First-principles data

orthorhombic Y3SiTe2 in Immm was studied in r²SCAN+rVV10, where its real part of the relative permittivity at 633 nm equals 7.8 and its imaginary relative permittivity (2nk) at 633 nm equals 9.2. cubic Cu4AgSb in F-43m was studied in r²SCAN, where its real part of the relative permittivity at 633 nm equals -18 and its imaginary relative permittivity (2nk) at 633 nm equals 20. Within r²SCAN, Pd6ZnAl5 in Immm is found to have a real part of the relative permittivity at 633 nm of -8.7 and an imaginary relative permittivity (2nk) at 633 nm of 1.7. Within r²SCAN, orthorhombic Sc3P2 in Pnma is found to have a real part of the relative permittivity at 633 nm of 3.0 and an imaginary relative permittivity (2nk) at 633 nm of 6.9. Within r²SCAN, D023 TiAl3 is found to have a real part of the relative permittivity at 633 nm of 4.0 and an imaginary relative permittivity (2nk) at 633 nm of 29. BaAgTe2S4 in I-42m was studied in r²SCAN+rVV10, where its real part of the relative permittivity at 633 nm equals -2.9 and its imaginary relative permittivity (2nk) at 633 nm equals 8.9. Within r²SCAN, tetragonal Sr2Rh3ZnSb4 in P-4m2 is found to have a real part of the relative permittivity at 633 nm of -3.0 and an imaginary relative permittivity (2nk) at 633 nm of 9.1. Within r²SCAN, cubic Y6Zn23C in Fm-3m is found to have a real part of the relative permittivity at 633 nm of -1.1 and an imaginary relative permittivity (2nk) at 633 nm of 25. HfAgAuZn in F-43m was studied in r²SCAN, where its real part of the relative permittivity at 633 nm equals -4.1 and its imaginary relative permittivity (2nk) at 633 nm equals 12. Within r²SCAN, Sc3Au4Ga4 in Immm is found to have a real part of the relative permittivity at 633 nm of 0.80 and an imaginary relative permittivity (2nk) at 633 nm of 15. Within r²SCAN, monoclinic CoPd2Al8 in C2/m is found to have a real part of the relative permittivity at 633 nm of -0.12 and an imaginary relative permittivity (2nk) at 633 nm of 21. Within r²SCAN, tetragonal Ir4PtIn5 in P4/mmm is found to have a real part of the relative permittivity at 633 nm of -1.2 and an imaginary relative permittivity (2nk) at 633 nm of 13. Within r²SCAN+rVV10, BaAl in R-3m is found to have a real part of the relative permittivity at 633 nm of -2.0 and an imaginary relative permittivity (2nk) at 633 nm of 14. Within r²SCAN, tetragonal CaIn5Ga in P4/mmm is found to have a real part of the relative permittivity at 633 nm of -21 and an imaginary relative permittivity (2nk) at 633 nm of 23. orthorhombic NbGaAl in Cmcm was studied in r²SCAN, where its real part of the relative permittivity at 633 nm equals 6.9 and its imaginary relative permittivity (2nk) at 633 nm equals 17. Y2Pd5In in I4mm was studied in r²SCAN, where its real part of the relative permittivity at 633 nm equals -2.0 and its imaginary relative permittivity (2nk) at 633 nm equals 16.